Computed values

Q: What does r2SCAN+U give for NiMnAl2O6 in R3?
A: The cell volume (hexagonal axes) is 269.4 Å³ and the number of atoms in the cell is 30.